DFT results

1. monoclinic NiTi2O5 [C2/c]: r2SCAN+U elastic shear modulus 85.3 GPa, elastic modulus 223 GPa, ν 0.31, mass density 4.65 g cm⁻³, bulk modulus B 192 GPa, universal anisotropy index A^U 0.15
2. tetragonal ScNb4C4N [P4/nmm]: r2SCAN elastic shear modulus 207 GPa, elastic modulus 502 GPa
3. Ba5Au2Zn [I4/mcm]: r2SCAN elastic shear modulus 5.8 GPa, elastic modulus 15.8 GPa, ν 0.37, mass density 5.98 g cm⁻³, bulk modulus B 20.0 GPa, universal anisotropy index A^U 0.14
4. monoclinic Lu2MoO6 [C2/c]: r2SCAN elastic shear modulus 57.6 GPa, elastic modulus 152 GPa, ν 0.32, mass density 8.21 g cm⁻³, bulk modulus B 136 GPa, universal anisotropy index A^U 0.71
5. monoclinic BaVO2(PO4) [P2_1/c]: r2SCAN elastic shear modulus 33.6 GPa, elastic modulus 87.4 GPa, ν 0.30, mass density 4.21 g cm⁻³, bulk modulus B 68.5 GPa, universal anisotropy index A^U 0.84
6. tetragonal Th2Cu [I4/mcm]: PBEsol elastic shear modulus 34 GPa, elastic modulus 90 GPa
7. monoclinic Pd5B [Cm]: r2SCAN elastic shear modulus 49.0 GPa, elastic modulus 134 GPa, ν 0.37, mass density 11 g cm⁻³, bulk modulus B 177 GPa, universal anisotropy index A^U 1.5
8. cubic Li4BaCu3F12 [Im-3]: r2SCAN elastic shear modulus 40.8 GPa, elastic modulus 102 GPa, ν 0.25, mass density 4.54 g cm⁻³, bulk modulus B 69.6 GPa, universal anisotropy index A^U 0.08
9. Ti3FePd2Al3 [P-62m]: r2SCAN elastic shear modulus 64.4 GPa, elastic modulus 168 GPa, ν 0.30, mass density 6.07 g cm⁻³, bulk modulus B 140 GPa, universal anisotropy index A^U 0.07
10. rhombohedral K3CuTe2 [R-3c]: r2SCAN+rVV10 elastic shear modulus 5 GPa, elastic modulus 14 GPa
11. rhombohedral HfTi2Fe9 [R-3m]: r2SCAN elastic shear modulus 93.3 GPa, elastic modulus 234 GPa, ν 0.25, mass density 8.03 g cm⁻³, bulk modulus B 158 GPa, universal anisotropy index A^U 0.13
12. tetragonal Zr4Ag3 [I4/mmm]: r2SCAN elastic shear modulus 42.6 GPa, elastic modulus 113 GPa, ν 0.33, mass density 7.92 g cm⁻³, bulk modulus B 112 GPa, universal anisotropy index A^U 2.1